First-principles data

When H_i in tin(II) oxysulfate (Sn2O(SO4)) (space group P-421c) is calculated with r2SCAN with HSE06 band edges, the (1+/1-) defect level above the top of the valence band is 2.68 eV and the (1+/1-) defect level below the bottom of the conduction band is 1.91 eV.
When interstitial O in Li5TaO5 (space group C2/m) is calculated with HSE06 hybrid DFT, the (1-/2-) defect level above the top of the valence band is 2.46 eV and the (1-/2-) defect level below the bottom of the conduction band is 2.91 eV.
When V_Sr in CaSrSe2 (space group P4/nmm) is calculated with HSE06 hybrid DFT, the (2+/1-) defect level above the top of the valence band is 0.63 eV, the (2+/1-) defect level below the bottom of the conduction band is 2.36 eV, the (1-/2-) defect level above the top of the valence band is 0.65 eV and the (1-/2-) defect level below the bottom of the conduction band is 2.34 eV.
When S_Ga in hexagonal gallium(III) sulfide (at (0.02, 0.36, 0.66), Wyckoff 6a) is calculated with r2SCAN with HSE06 band edges, the (1+/0) defect level above the top of the valence band is 0.87 eV, the (1+/0) defect level below the bottom of the conduction band is 2.06 eV, the (0/1-) defect level above the top of the valence band is 1.03 eV, the (0/1-) defect level below the bottom of the conduction band is 1.89 eV, the (1-/2-) defect level above the top of the valence band is 1.99 eV and the (1-/2-) defect level below the bottom of the conduction band is 0.94 eV.
We ran r2SCAN+rVV10 with HSE06 band edges on B vacancy in C2H9BKN (space group P21/c) and found that its (1+/0) defect level above the top of the valence band is 2.87 eV, its (1+/0) defect level below the bottom of the conduction band is 2.15 eV, its (0/1-) defect level above the top of the valence band is 3.84 eV and its (0/1-) defect level below the bottom of the conduction band is 1.18 eV.
We ran r2SCAN with HSE06 band edges on Si on Ga's site in BiGaIr2S6 (space group P21/m) and found that its (1+/0) defect level above the top of the valence band is 1.60 eV, its (1+/0) defect level below the bottom of the conduction band is 0.05 eV, its (0/1-) defect level above the top of the valence band is 1.62 eV and its (0/1-) defect level below the bottom of the conduction band is 0.02 eV.
When Zr on Y's site in Sr2YAlTe5 (space group Cmc21) is calculated with DD-RSH-CAM (remark: further charges may be stable), the (1+/0) defect level above the top of the valence band is 1.34 eV and the (1+/0) defect level below the bottom of the conduction band is 0.66 eV.
We ran HSE06 hybrid DFT on Mg_Ga in Ga2InSb3 (space group Cc) (at (0.5, 0.25, 1.0), Wyckoff 4a) and found that its (0/1-) defect level above the top of the valence band is 0.01 eV and its (0/1-) defect level below the bottom of the conduction band is 0.63 eV.
When S on Sb's site in RhSbS3 (space group Pnma) is calculated with r2SCAN with HSE06 band edges, the (1+/1-) defect level above the top of the valence band is 0.26 eV and the (1+/1-) defect level below the bottom of the conduction band is 0.99 eV.
When V_S in SnCdLi2S4 (space group Pmn21) (at (0, 0.68, 0.63), Wyckoff 2a) is calculated with HSE06 hybrid DFT, the (2+/0) defect level above the top of the valence band is 1.22 eV and the (2+/0) defect level below the bottom of the conduction band is 1.85 eV.
We ran r2SCAN meta-GGA on Pd_Zr in ZrO glass (atomic ratio Zr:O = 33.3:66.7) (averaged over sites) (remark: the same calculation in HSE06 failed its lab check; a learned potential made the glass) and found that its (0/2-) defect level above the top of the valence band is 1.38 eV and its (2-/4-) defect level above the top of the valence band is 2.90 eV.
We ran r2SCAN with HSE06 band edges on H_i in PZT 25/75 (Pb4ZrTi3O12) (space group I4mm) and found that its (1+/1-) defect level above the top of the valence band is 2.87 eV and its (1+/1-) defect level below the bottom of the conduction band is 0.46 eV.
When Sb on Ga's site in Ga7AlSb8 (space group F-43m) (site 4a at 0 0 0) is calculated with r2SCAN+rVV10 with HSE06 band edges (remark: further charges may be stable), the (2+/1+) defect level above the top of the valence band is 0.29 eV, the (2+/1+) defect level below the bottom of the conduction band is 0.64 eV, the (1+/0) defect level above the top of the valence band is 0.66 eV and the (1+/0) defect level below the bottom of the conduction band is 0.26 eV.
When a Sm-for-Cu substitution in Cu6SnWS8 (copper tin tungsten sulfide) (space group No. 216) is calculated with r2SCAN with HSE06 band edges (remark: further charges may be stable; 4f levels left out), the (2+/1+) defect level above the top of the valence band is 0.95 eV, the (2+/1+) defect level below the bottom of the conduction band is 0.65 eV, the (1+/0) defect level above the top of the valence band is 1.31 eV and the (1+/0) defect level below the bottom of the conduction band is 0.29 eV.
We ran r2SCAN+rVV10 with HSE06 band edges on Se_Cl in C14H14Cl2N4Zn (space group P21) (at (0.39, 0.02, 0.13), Wyckoff 2a) and found that its (1+/0) defect level above the top of the valence band is 0.76 eV, its (1+/0) defect level below the bottom of the conduction band is 4.52 eV, its (0/1-) defect level above the top of the valence band is 2.81 eV and its (0/1-) defect level below the bottom of the conduction band is 2.47 eV.
We ran DD-RSH-CAM on Au_i in Bi4Au3Y3 (space group I-43d) and found that its (1+/0) defect level above the top of the valence band is 0.60 eV and its (1+/0) defect level below the bottom of the conduction band is 0.00 eV.
When S_i in Sr5SeS4 (space group C2/m) is calculated with r2SCAN+rVV10 with HSE06 band edges, the (2+/1+) defect level above the top of the valence band is 0.23 eV, the (2+/1+) defect level below the bottom of the conduction band is 3.06 eV, the (1+/0) defect level above the top of the valence band is 0.28 eV, the (1+/0) defect level below the bottom of the conduction band is 3.01 eV, the (0/2-) defect level above the top of the valence band is 3.02 eV and the (0/2-) defect level below the bottom of the conduction band is 0.27 eV.
We ran DD-RSH-CAM on V_Al in titanite-type AlCaSiO4F (remark: further charges may be stable) and found that its (1+/0) defect level above the top of the valence band is 2.17 eV, its (1+/0) defect level below the bottom of the conduction band is 7.45 eV, its (2-/3-) defect level above the top of the valence band is 4.13 eV and its (2-/3-) defect level below the bottom of the conduction band is 5.49 eV.
We ran r2SCAN with HSE06 band edges on Mn on W's site in Lu2WO6 (space group P212121) and found that its (1+/0) defect level above the top of the valence band is 0.94 eV, its (1+/0) defect level below the bottom of the conduction band is 4.03 eV, its (0/1-) defect level above the top of the valence band is 1.53 eV, its (0/1-) defect level below the bottom of the conduction band is 3.43 eV, its (1-/2-) defect level above the top of the valence band is 1.95 eV and its (1-/2-) defect level below the bottom of the conduction band is 3.02 eV.
When a Sc_Hf-Ba_Hf pair in m-hafnium oxide is calculated with HSE06 hybrid DFT (remark: the host may rearrange around Ba_Hf–Sc_Hf(-1)), the (1-/3-) defect level above the top of the valence band is 2.10 eV and the (1-/3-) defect level below the bottom of the conduction band is 3.58 eV.
When Nb_Zr in Zr3HfO8 (space group I-42m) (Wyck. 4d, x/a = 0, y/b = 0.5, z/c = 0.25) is calculated with DD-RSH-CAM, the (1+/0) defect level above the top of the valence band is 4.36 eV, the (1+/0) defect level below the bottom of the conduction band is 2.46 eV, the (0/1-) defect level above the top of the valence band is 4.89 eV and the (0/1-) defect level below the bottom of the conduction band is 1.93 eV.
When a V_O-V_O pair in rutile germanium dioxide (space group P42/mnm) is calculated with HSE06 hybrid DFT, the (2+/1+) defect level above the top of the valence band is 2.96 eV, the (2+/1+) defect level below the bottom of the conduction band is 0.78 eV, the (1+/0) defect level above the top of the valence band is 3.03 eV and the (1+/0) defect level below the bottom of the conduction band is 0.71 eV.
When V_O in BaSi6ON8 (space group Imm2) is calculated with HSE06 hybrid DFT, the (0/1-) defect level above the top of the valence band is 4.66 eV, the (0/1-) defect level below the bottom of the conduction band is 0.96 eV, the (1-/2-) defect level above the top of the valence band is 4.89 eV and the (1-/2-) defect level below the bottom of the conduction band is 0.74 eV.
When a N_C-Ge_C pair in diamond (carbon) is calculated with HSE06 hybrid DFT, the (1+/0) defect level above the top of the valence band is 3.60 eV, the (1+/0) defect level below the bottom of the conduction band is 1.71 eV, the (0/1-) defect level above the top of the valence band is 4.33 eV and the (0/1-) defect level below the bottom of the conduction band is 0.98 eV.